Pt3Ge2Te (space group Pnma, orthorhombic) was studied in r2SCAN+rVV10, where its E_f equals -0.3 eV atom⁻¹.
smirnite (Bi2O2(TeO3)) was studied in r2SCAN+rVV10, where its C11 equals 82.0 GPa, its C12 equals 35.2 GPa, its C13 equals 33.6 GPa, its C22 equals 93.5 GPa, its C23 equals 36.4 GPa and its C33 equals 105 GPa.
Within DFT-LDA, Hf3VS8 (space group R-3m) is found to have a magnetization M of 0.1 μB per atom.
C15 LaRh2(100) (space group Fd-3m, cubic) (terminated by a half-occupied layer of La, with 2 Rh beneath) was studied in DFT (r2SCAN), where its surface energy γ equals 1.6 J m⁻².
A substitutional F impurity at the Te site in Ba2OTe (space group P4/nmm, tetragonal) was studied in r2SCAN+rVV10 with HSE06 band edges, where its ZPL for capture of a valence-band hole (initial charge state 0) equals 2.35 eV, its reorganization energy for hole capture by the q = 0 defect equals 0.67 eV, its photoluminescence peak energy for radiative recombination of a valence-band hole with the defect in charge state 0 equals 1.68 eV and its full width at half maximum of the emission band at room temperature for hole capture at charge 0 equals 0.45 eV.
Within DFT (r2SCAN), ZnBeSi2N4 (space group I-4, tetragonal) (temp. 600 K) is found to have a lattice thermal conductivity κ_L of 21 W/m-K, a κ_lat without phonon-isotope scattering of 22 W/m-K, a phonon thermal conductivity κ_ph in grains of size 100 nm of 12 W/m-K, a phonon thermal diffusivity D_ph of 5.7 mm²/s, a C_V per unit volume of 3.79 MJ/(m³ K) and a specific-heat-weighted anharmonic phonon linewidth in percent of frequency of 0.92.
Be on In's site next to Cd on In's site in zinc-blende InP (space group F-43m) was studied in hybrid DFT (HSE06), where its binding energy E_b (E_F = E_v + E_g/2, energy released on pairing) equals -0.27 eV and its binding energy E_b (n-type limit, E_F = E_c, energy released on pairing) equals -0.27 eV.
Within r2SCAN with HSE06 band edges, a substitutional Ce impurity at the Au site in AuAsO4 (space group C2/c, monoclinic) (remark: further charges may be stable) is found to have a full width at half maximum of the emission band at room temperature for hole capture at charge 0 of 0.43 eV.
Within r2SCAN+rVV10, the sodium neptunium tin telluride Na3NpSn2Te6 (space group C2/m, monoclinic) is found to have a Np-projected spin moment magnitude from a calculation with spin-orbit coupling of 3.13 Bohr magnetons.
Sr2Au4SnSi3 (space group P-4m2) was studied in DFT (r2SCAN), where its density of states at the Fermi level equals 0.34 per eV per atom.
3C-silicon carbide (biaxially strained by +1% in the (111) plane) was studied in DFT (PBEsol), where its hole effective mass (harmonic mean over directions) equals 0.511 m0, its strain energy equals 3.568 meV/atom and its ⟨σ_∥⟩ (tension positive) equals 5.691 GPa. Experimentally, unstrained SiC (3C, F-43m) has a hole mass of 0.45 m_e.
vanadium(III) oxyfluoride (space group C2, monoclinic) was studied in r2SCAN+U shifted to the HSE06 gap, where its RI (long-wavelength limit) equals 2.08, its electronic dielectric constant equals 4.33, its n at 589 nm equals 2.33, its birefringence Δn at long wavelengths equals 0.054, its 589 nm birefringence equals 0.098 and its direct-transition absorption onset at α = 1 × 10⁴ cm⁻¹ equals 2.23 eV.
Within DFT (r2SCAN), Ga4Al4Sb5As3 (space group P3m1, trigonal) (biaxially strained by -1.5% in the (11-20) plane) is found to have an a-axis length of 4.177 angstrom, a c lattice constant of 27.39 angstrom, a volumetric mass density of 4.837 g/cm^3, an average distance from each atom to its closest neighbor of 2.538 angstrom, a minimum first-shell coordination distance d_min of As of 2.448 angstrom and a longest As bond length in the first coordination shell of 2.543 angstrom.
AlSiP (space group R3m, rhombohedral) was studied in DFT (r2SCAN), where its refractive index for light polarized perpendicular to the c axis equals 2.989 and its n_c equals 3.042.
C12H12Cl2CuN2O10 (space group P-1, triclinic) was studied in r2SCAN+rVV10, where its average net Bader charge per N atom equals -1.33 e, its average net Bader charge per H atom equals 0.30 e, its average net Bader charge per Cu atom equals 1.22 e, its average net Bader charge per C atom equals 0.17 e, its average net Bader charge per O atom equals -1.08 e and its average net Bader charge per Cl atom equals 3.30 e.
As vacancy in anorpiment (As2S3) (space group P-1) (site 2i at 0.06 0.14 0.33, in the growth that favours it most) was studied in r2SCAN+rVV10 with HSE06 band edges, where its formation energy (charge +1, Fermi level at VBM) equals 0.49 eV, its formation energy (charge 0, Fermi level at VBM) equals 1.34 eV, its formation energy (charge -1, Fermi level at VBM) equals 2.29 eV and its formation energy (charge -3, Fermi level at VBM) equals 6.72 eV.
Within rVV10, C6H10F6N2Si (space group P2/c, monoclinic) (at 2 GPa) is found to have an electron effective mass m* of 2.05 m0.
the calcium lead bromide Ca2PbBr6 (space group C2/m, monoclinic) was studied in r2SCAN+rVV10, where its electron effective mass m* equals 0.96 m0.
Within r2SCAN+U, the barium copper scandium oxide Ba3Cu3Sc4O12 (space group I4/mcm, tetragonal) is found to have a computed band gap E_g of 1.6 eV.
Zr3NiIr2ZnGa2 (space group Amm2, orthorhombic) was studied in DFT (r2SCAN), where its Zr 4d PDOS at E_F (states/eV/Zr atom) equals 0.64, its Ni 3d PDOS at E_F (states/eV/Ni atom) equals 0.47, its Ir 5d PDOS at E_F (states/eV/Ir atom) equals 0.37, its Zn 3d PDOS at E_F (states/eV/Zn atom) equals 0.011, its Ga 4s PDOS at E_F (states/eV/Ga atom) equals 0.026 and its Ga 4p PDOS at E_F (states/eV/Ga atom) equals 0.41.
Within r2SCAN+rVV10 with HSE06 band edges, a Te interstitial in zinc beryllium telluride ZnBeTe2 (space group Pmn2_1, orthorhombic) (at the chemical potential limit most favorable to the defect) is found to have a formation energy (charge +2, Fermi level at VBM) of 3.17 eV, a formation energy (charge +1, Fermi level at VBM) of 2.88 eV, a formation energy (charge 0, Fermi level at VBM) of 2.77 eV, a formation energy (charge -1, Fermi level at VBM) of 4.77 eV and a formation energy (charge -2, Fermi level at VBM) of 6.82 eV.
Mg2CdZnSe4 (space group R3m) was studied in DFT (r2SCAN), where its lowest ω_opt(Γ) (< 0 if imaginary) equals 23.53 1/cm.
Within r2SCAN+U shifted to the HSE06 gap, La4CoO8 (space group Cmmm) is found to have a computed E_onset − E_g of 0.27 eV, a direct-transition absorption onset at α = 10 × 10⁴ cm⁻¹ of 3.20 eV, an α at 589 nm (direct transitions only) of 0.00 per μm and a limiting efficiency of a 0.5-micrometre-thick solar cell based on the direct absorption spectrum of 8.8 %.
Within HSE06+SOC, electrons in perovskite strontium stannate (space group Pnma, orthorhombic) is found to have a Seebeck coefficient α for a doping density of 1e+18/cm³ at 600 K of -444 uV/K, a Seebeck coefficient α for a doping density of 1e+19/cm³ at 600 K of -250 uV/K and a Seebeck coefficient α for a doping density of 1e+20/cm³ at 600 K of -91 uV/K.
Within DFT (PBEsol), intermetallic LiNbFeGa (space group F-43m, cubic) is found to have a maximum local magnetic moment of 0.90 Bohr magnetons, a magnetization of 0.20 T, a magnitude of the spin polarization at the Fermi level of 39 % and an energy by which FM order is favored over the best competing order of 9 meV per magnetic atom.
Within PET-OMat-S (machine-learned potential), Pb4SnSe2Te3 (space group Imm2, orthorhombic) (remark: without LO-TO splitting) is found to have an ω_max(Γ) of 127 1/cm.
Within r2SCAN+rVV10 with HSE06 band edges, Fm-3m Li2Te(110) on F-43m GaN(100), fit 2 is found to have an E_v(Li2Te) - E_v(GaN) of 0.161 eV and an E_c(Li2Te) - E_c(GaN) of 0.0765 eV.
the manganese scandium titanium oxide MnScTiO5 (space group Pnma, orthorhombic) was studied in r2SCAN+U, where its computed band gap E_g equals 1.5 eV.
intermetallic ZrZn11 (space group I4_1/amd, tetragonal) was studied in DFT (r2SCAN), where its E_f equals -0.1 eV atom⁻¹.
NaIO2F2 (space group Cmcm, orthorhombic) was studied in r2SCAN shifted to the HSE06 gap, where its direct-transition absorption onset at α = 1 × 10⁴ cm⁻¹ equals 6.28 eV, its computed E_onset − E_g equals 0.26 eV, its direct-transition absorption onset at α = 10 × 10⁴ cm⁻¹ equals 6.34 eV, its α at 589 nm (direct transitions only) equals 0.00 per μm and its limiting efficiency of a 0.5-micrometre-thick solar cell based on the direct absorption spectrum equals 0.0 %.
Within DFT (r2SCAN), Rb2IrTe3O12 (space group C2/m) is found to have a computed band gap E_g of 0.1 eV.
Within r2SCAN+rVV10, a film of cubic Cu3TaS4 (100) on rock-salt CdO (100) is found to have a smallest cross-interface atomic separation of 1.87 angstrom.